{"compound": "SrCa₃O₄", "space_group": "Pm-3m", "method": "hybrid DFT (HSE06)", "volume of the conventional unit cell [Å³]": 118.5, "number of formula units Z": 1}
{"compound": "Ba₂Ni₃", "space_group": "P-3m1", "method": "r2SCAN+rVV10", "unit cell volume (5 atoms) [Å³]": 136.0, "volume per atom [Å³]": 27.20}
{"compound": "AuCu", "space_group": "Pmmn", "method": "LAK", "unit-cell volume [Å³]": 63.41, "number of atoms in the cell": 4, "volume per atom [Å³]": 15.85}
{"compound": "Mg4HgPbSe4Te2", "space_group": "Cm", "method": "DFT-PBEsol", "unit cell volume [Å³]": 726.3, "number of atoms in the cell": 24, "volume per atom [Å³]": 30.26}
{"compound": "Mg3(BO3)2", "space_group": "Pnnm", "method": "HSE06+D3", "unit-cell volume [Å³]": 198.7, "number of formula units Z": 2, "volume per atom [Å³]": 9.030}
{"compound": "chalcopyrite CuBSe₂", "method": "hybrid DFT (HSE06)", "unit cell volume (Z = 4) [Å³]": 271.3, "volume per atom [Å³]": 16.95}
{"compound": "Hg₅S₂SeTe₂", "space_group": "I4mm", "method": "MACE-MPA-0 (machine-learned potential)", "unit cell volume [Å³]": 513.7, "number of atoms in the cell": 20}
{"compound": "RbEuS2", "space_group": "R-3m", "method": "r2SCAN+rVV10", "unit cell volume (hexagonal axes, Z = 3) [Å³]": 342.0, "volume per atom [Å³]": 28.50}
{"compound": "SbBN2", "space_group": "P-6m2", "method": "DFT (LDA)", "unit-cell volume (4 atoms) [Å³]": 48.26}
{"compound": "Hg₂InAlI₄", "space_group": "P1", "method": "DFT-PBEsol", "cell volume V [Å³]": 292.6, "number of formula units Z": 1}
{"compound": "Cs2CuF4", "space_group": "Cmce", "method": "r2SCAN+rVV10", "unit cell volume (28 atoms) [Å³]": 527.0, "volume per atom [Å³]": 18.82}
{"compound": "Mg₁₀GeBi", "space_group": "C2", "method": "DFT-PBE", "unit cell volume (Z = 2) [Å³]": 550.3}
{"compound": "La4Ir3", "space_group": "I-43d", "method": "r2SCAN+rVV10", "cell volume V (Z = 4) [Å³]": 712.3, "volume per atom [Å³]": 25.44}
{"compound": "C₄H₆MnO₆", "space_group": "P2₁2₁2₁", "method": "r2SCAN+U+rVV10", "volume of the unit cell [Å³]": 633.8, "number of formula units Z": 4, "volume per atom [Å³]": 9.320}
{"compound": "RbYbBr₃", "space_group": "Pnma", "method": "DFT-PBE", "unit cell volume (20 atoms) [Å³]": 730.4}
{"compound": "BAs₃N", "space_group": "P312", "method": "DFT (r2SCAN)", "unit cell volume [Å³]": 1821, "number of atoms in the cell": 80, "volume per atom [Å³]": 22.76}